Calculated properties

r2SCAN+rVV10 gives triclinic C13H17Cl2N5O2Pt (space group No. 2) a nearest neighbours (O–H) of 0.99 Å, a nearest neighbours (N–H) of 1.05 Å, a nearest neighbours (C–H) of 1.08 Å, a nearest neighbours (N–N) of 1.33 Å, a nearest neighbours (C–N) of 1.35 Å and a nearest neighbours (Pt–N) of 1.96 Å.
DFT-r2SCAN predicts that triclinic FeGe4P4 (space group No. 1) has a largest Pockels coefficient of 3.21 pm/V, a largest n3r of 211 pm/V and a largest n3r over the permittivity along the field of 11.2 pm/V.
DFT-r2SCAN gives CuV2Te4 (space group Pm) an electrons per atom (filled shells, Te 5p) of 4.5 and a band centre from the Fermi level (filled shells, Te 5p) of -2.75 eV.
r2SCAN+rVV10 gives SrAu2Sb2 (space group P21/m) a nearest neighbours (Au–Sb) of 2.65 Å and a nearest neighbours (Sr–Au) of 3.27 Å.